First-principles data

Hf3SnSe6Te2 (space group Cm) | r2SCAN+D3(BJ) | cell volume 656.8 Å³ | number of formula units Z 2 | volume per atom 27.37 Å³
Zr3GaB (space group Pm-3m, #221) | r2SCAN meta-GGA | volume of the conventional unit cell 96.70 Å³ | number of formula units Z 1
HfZr3Si4 (space group Pm) | DFT-LDA | unit-cell volume (8 atoms) 134.5 Å³ | volume per atom 16.82 Å³
TiCrFeAl (space group F-43m) | r2SCAN meta-GGA | cell volume (16 atoms) 212.5 Å³
Sc2Ru3Ga (space group Cmmm) | r2SCAN meta-GGA | cell volume V (Z = 2) 183.2 Å³
VBe3 (space group Pm-3m, #221) | r2SCAN meta-GGA | volume of the conventional unit cell 37.76 Å³ | number of formula units Z 1 | volume per atom 9.440 Å³
Sn2Ge2SSe3 (space group R3m, #160) | MACE-MPA-0 (machine-learned potential) | volume of the conventional unit cell (hexagonal axes, 24 atoms) 602.5 Å³ | volume per atom 25.11 Å³
GaAl2As3 (space group P3m1, #156) | HSE06 hybrid DFT | volume of the conventional unit cell (12 atoms) 274.7 Å³
InGaAlP3 (space group Imm2, #44) | SevenNet-0 (machine-learned potential) | cell volume V (Z = 2) 270.2 Å³
La2NiGa (space group Amm2, #38) | r2SCAN meta-GGA | volume of the conventional unit cell (Z = 2) 207.2 Å³ | volume per atom 25.90 Å³
CsMnBr4 (space group R-3, #148) | r2SCAN+U | cell volume V (hexagonal axes, 54 atoms) 1909 Å³
MnPO3 (space group C2/m, #12) | rev-vdW-DF2 | unit cell volume 236.0 Å³ | number of atoms in the cell 20
SrIrRhO6 (space group P-31m, #162) | DFT (PBEsol) (remark: doubtful) | cell volume V 245.1 Å³ | number of formula units Z 2 | volume per atom 13.62 Å³
SrPt2Zn3 (space group P6/mmm, #191) | HSE06 hybrid DFT | conventional cell volume (Z = 1) 112.3 Å³
Ta (space group Im-3m) | DFT (PBE) | cell volume 36.69 Å³ | number of atoms in the cell 2 | volume per atom 18.34 Å³
IrGa2 (space group Fm-3m, #225) | AM05+SOC | unit-cell volume 201.4 Å³ | number of atoms in the cell 12
Sc3NiSi3 (space group C2/m, #12) | r2SCAN meta-GGA | unit-cell volume (Z = 4) 466.5 Å³
Ge4SeSTe2 (space group I-4, #82) | DFT (PBEsol) | cell volume 395.4 Å³ | number of formula units Z 2
CdGeN2 (space group Pna21, #33) | DFT (PBEsol) | unit cell volume 208.6 Å³ | number of atoms in the cell 16
Ag5CuSn6 (space group P-3m1, #164) | DFT-LDA | cell volume (Z = 1) 251.1 Å³ | volume per atom 20.92 Å³
Ni2W(CN)8 (space group I4/mcm) | r2SCAN meta-GGA | conventional cell volume (76 atoms) 1492 Å³
Ru2PdSi2 (space group P4/mbm, #127) | DFT (PBEsol) | cell volume V 131.7 Å³ | number of formula units Z 2
MgZnO2 (space group C2/m, #12) | r2SCAN meta-GGA | cell volume (32 atoms) 304.3 Å³ | volume per atom 9.510 Å³
In2AlGa3N6 (space group Cm, #8) | PET-OMAD-S (machine-learned potential) | unit cell volume (Z = 2) 299.7 Å³
Co4Si (space group P-1, #2) | r2SCAN meta-GGA | cell volume V (Z = 4) 212.8 Å³
tetragonal perovskite NaTaO3 | DFT (PBE) | unit cell volume (Z = 2) 122.7 Å³ | volume per atom 12.27 Å³
CaIn2Sn2 (space group Cmmm) | r2SCAN meta-GGA | cell volume V (20 atoms) 527.6 Å³
ZrRhPdAl (space group F-43m, #216) | r2SCAN+D3(BJ)-ATM | unit cell volume (Z = 4) 255.6 Å³ | volume per atom 15.97 Å³
LuScHf2Ge8 (space group Cm, #8) | DFT (PBEsol) | unit cell volume 429.7 Å³ | number of formula units Z 2
RaTe2 (space group C2/c, #15) | DFT (PBEsol) | unit cell volume (12 atoms) 500.6 Å³ | volume per atom 41.72 Å³
SnTiMoTe6 (space group Cm, #8) | DFT (PBE) | unit-cell volume (Z = 2) 521.5 Å³
SbI3 (space group P63, #173) | revTPSS | volume of the unit cell 370.6 Å³ | number of atoms in the cell 8 | volume per atom 46.32 Å³